Simulation summary

- BaMg₃TiN₄ (Cm): r²SCAN maximum TSM electromechanical coupling k² 0.7 %, maximum e31,f of a clamped film 0.41 C/m2, highest figure of merit for piezoelectric energy harvesting 1.3 GPa